Simulation summary

r2SCAN+rVV10 gives Sb3S2 in I4/mmm, No. 139 a cell volume (10 atoms) of 245.4 Å³.
r²SCAN predicts that LiTcO4 in P-1 has a cell volume of 509.4 Å³, a number of formula units Z of 6 and a volume per atom of 14.15 Å³.
HSE gives Ta3C2Si in P63/mmc a cell volume (12 atoms) of 152.4 Å³.
PET-OMAD-S (machine-learned potential) predicts that LuZr in Cm has a cell volume (Z = 8) of 390.9 Å³.
MACE-MPA-0 (machine-learned potential) gives AlFeRuZr in F-43m, No. 216 a cell volume of 240.8 Å³ and a number of atoms in the cell of 16.
LDA predicts that BiInY6C2 in Fm-3m, No. 225 has a cell volume of 887.5 Å³, a number of formula units Z of 4 and a volume per atom of 22.19 Å³.
r2SCAN-L predicts that AgTi in P4/mmm, No. 123 has a cell volume of 34.00 Å³ and a number of formula units Z of 1.
r2SCAN+rVV10 gives Zr3AlO in Pm-3m a cell volume (Z = 1) of 86.75 Å³ and a volume per atom of 17.35 Å³.
AM05 predicts that SbPbS2 in P63/mmc, No. 194 has a cell volume (Z = 2) of 220.6 Å³ and a volume per atom of 27.58 Å³.
HSE gives ordered Mg0.25Zn0.75Se in P-43m, No. 215 a cell volume of 191.6 Å³ and a number of atoms in the cell of 8.
r2SCAN+rVV10 predicts that SnMnTl2Te4 in I-42m, No. 121 has a cell volume (16 atoms) of 513.1 Å³.
PBE+U gives brownmillerite-type AlMnCa2O5 a cell volume of 444.2 Å³ and a number of formula units Z of 4.
PET-OMat-S (machine-learned potential) predicts that GaNiZr in P63/mmc, No. 194 has a cell volume (6 atoms) of 96.30 Å³.
PW91 predicts that TaBiCs4Br12 in P-3m1, No. 164 has a cell volume (18 atoms) of 718.6 Å³ and a volume per atom of 39.92 Å³.
rVV10 gives GeBiGa3Te7 in P3m1 a cell volume of 360.4 Å³ and a number of atoms in the cell of 12.
r²SCAN gives AlMo2Ge3 in C2, No. 5 a cell volume of 359.3 Å³ and a number of atoms in the cell of 24.
LDA gives WMoO5 in I4mm, No. 107 a cell volume of 242.2 Å³, a number of atoms in the cell of 14 and a volume per atom of 17.30 Å³.
r²SCAN gives B2 PdMg a cell volume (Z = 1) of 31.36 Å³.
r2SCAN+rVV10 gives MoTiHfO7 in P21/m, No. 11 a cell volume of 232.0 Å³ and a number of formula units Z of 2.
r2SCAN+U predicts that Mo2VO6 in P42/mnm, No. 136 has a cell volume of 197.5 Å³, a number of formula units Z of 2 and a volume per atom of 10.97 Å³.
MACE-MPA-0 (machine-learned potential) gives Li4C2SO5 in C2 a cell volume of 272.4 Å³ and a number of atoms in the cell of 24.
HSE predicts that Ca3SbN in Pm-3m has a cell volume (Z = 1) of 113.9 Å³.
r²SCAN gives Zn3HgTe4 in Cm, No. 8 a cell volume of 482.5 Å³, a number of formula units Z of 2 and a volume per atom of 30.16 Å³.
GGA-PBEsol predicts that TaRbAs2 in I-42d, No. 122 has a cell volume (Z = 4) of 561.9 Å³ and a volume per atom of 35.12 Å³.